| Compound | Case | Theory | Remark | Result | expt. |
|---|---|---|---|---|---|
| TiPt8/GaN(10-10) Schottky contact | - | r²SCAN with HSE06 band edges | this method failed its lab check | electron barrier height 1.07 eV; hole barrier height 2.09 eV | - |
| P21/m HfTe3(10-1) contact to R-3m AgScO2(01-12) | - | r²SCAN+rVV10 with HSE06 band edges | this method failed a lab check: a barrier's change between two metals on one substrate | electron barrier height 1.66 eV; hole barrier height 1.86 eV | - |
| R32 Ni3Se2(11-20) on Cmc21 Mg2PN3(100) | - | r²SCAN+rVV10 with HSE06 band edges | this method failed a lab check: a barrier's change between two metals on one substrate | electron barrier height 3.22 eV; hole barrier height 1.92 eV | - |
| P6/mmm YSi2(10-10) contact to Pnnm Bi2O2S(110), coincidence cell 3 | - | r²SCAN+rVV10 with HSE06 band edges | this method failed a lab check: a barrier's change between two metals on one substrate | electron barrier height -0.481 eV; hole barrier height 1.82 eV | - |
| TaB/BAs(001) Schottky contact | - | r²SCAN with HSE06 band edges | this method failed its lab check | electron barrier height 1.00 eV; hole barrier height 0.76 eV | - |
| I4/mmm TiAl3(101) contact to I41/a NbO2(101) | - | r²SCAN+rVV10 with HSE06 band edges | this method failed a lab check: a barrier's change between two metals on one substrate | electron barrier height 0.43 eV; hole barrier height 1.09 eV | - |
| P in place of Si at the interface of PtSi(001) on Si(001) | 0.84×10¹⁴ per cm² | DFT (r2SCAN) | the Fermi level reaches a band edge; an idealized interface; this method failed its lab check | electron injection barrier at the contact 0.58 eV; Φ_Bp 0.20 eV | - |
| P6/mmm YCu5(10-10) on P-3m1 Sm2O2S(01-11) | - | r²SCAN+rVV10 with HSE06 band edges | this method failed a lab check: a barrier's change between two metals on one substrate; 4f levels left out | electron barrier height 0.89 eV; hole barrier height 3.04 eV | - |
| Ni(111) on LiF(001) (rock salt structure) | - | r²SCAN+rVV10 with HSE06 band edges | - | electron barrier height 6.44 eV | - |
| V/Ge(110) Schottky contact | - | r²SCAN with HSE06 band edges | - | electron barrier height 0.581 eV; hole barrier height 0.0719 eV | - |
| Pmmn Ag3Sn(100) on Pnma GdScO3(001) | - | r²SCAN+rVV10 with HSE06 band edges | this method failed a lab check: a barrier's change between two metals on one substrate; 4f levels left out | electron barrier height 3.24 eV; hole barrier height 3.04 eV | - |
| TiAl/BeTe(110) Schottky contact | - | r²SCAN with HSE06 band edges | this method failed a lab check: a barrier's change between two contacts on one III–V crystal; this method failed a lab check: a barrier's change between two nitrides or other such compounds on Si or Ge | electron barrier height 0.971 eV; hole barrier height 1.44 eV | - |
| P4/mbm Mo3B2(110) contact to R-3m RbTbSe2(10-14) | - | r²SCAN+rVV10 with HSE06 band edges | this method failed a lab check: a barrier's change between two metals on one substrate; 4f levels left out | electron barrier height 0.52 eV; hole barrier height 2.02 eV | - |
| Pnma NiSi(001) contact to Ia-3 In2O3(100) | - | r²SCAN+rVV10 with HSE06 band edges | this method failed a lab check: a barrier's change between two metals on one substrate | electron barrier height -0.21 eV; hole barrier height 2.82 eV | - |
| YB2/6H-SiC(000-1) Schottky contact | - | r²SCAN with HSE06 band edges | this method failed its lab check | electron barrier height 1.92 eV; hole barrier height 0.99 eV | - |
| Im-3m Nb(110) contact to F-43m GaAs(110) | - | r²SCAN+rVV10 with HSE06 band edges | this method failed a lab check: a barrier's change between two metals on one substrate | electron barrier height 0.615 eV; hole barrier height 0.691 eV | Nb on GaAs: Schottky barrier for electrons = 0.77 eV (film, 1e+16 carriers per cm³, MOCVD-grown GaAs, metal deposited in UHV, I-V) |